{"formula": "monoclinic MnO(SO4)", "sg": "C2/c, No. 15", "xc": "r2SCAN+U", "formation enthalpy [eV atom⁻¹]": -1.51}
{"formula": "cubic Mn3SnB", "sg": "Pm-3m, No. 221", "xc": "DFT-r2SCAN", "formation enthalpy [eV atom⁻¹]": -0.12}
{"formula": "Nb3Mo2Pd", "sg": "P4/mmm", "xc": "DFT-r2SCAN", "formation enthalpy [eV atom⁻¹]": -0.14}
{"formula": "Rb2Pu2F7", "sg": "Cmmm", "xc": "DFT-r2SCAN", "formation enthalpy [eV atom⁻¹]": -3.57}
{"formula": "CaLa2Ag6", "sg": "P6/mmm", "xc": "PET-OMat-S (machine-learned potential)", "formation enthalpy [eV atom⁻¹]": -0.30}
{"formula": "hexagonal TiCoGe", "sg": "P63/mmc, No. 194", "xc": "DFT (LDA)", "formation enthalpy [eV atom⁻¹]": -0.66}
{"formula": "trigonal CoAg", "sg": "P-3m1, No. 164", "xc": "DFT-PBEsol", "formation enthalpy [eV atom⁻¹]": 0.25}
{"formula": "hexagonal FrMgBr3", "sg": "P63/mmc, No. 194", "xc": "r2SCAN+rVV10", "formation enthalpy [eV atom⁻¹]": -1.89}